{"formula": "Co2Ni", "sg": "P-3m1, No. 164", "xc": "DFT-PBEsol", "unit-cell volume (3 atoms) [Å³]": 31.07, "volume per atom [Å³]": 10.36}
{"formula": "SrNi2Si2", "sg": "I4/mmm, No. 139", "xc": "SevenNet-0 (machine-learned potential)", "cell volume V [Å³]": 167.2, "number of formula units Z": 2, "volume per atom [Å³]": 16.72}
{"formula": "Ta2Ru3Ni3", "sg": "Pmmm, No. 47", "xc": "LAK", "cell volume [Å³]": 111.2, "number of formula units Z": 1}
{"formula": "MoRh2", "sg": "Pnma", "xc": "r2SCAN+D3(BJ)", "unit cell volume (12 atoms) [Å³]": 168.3}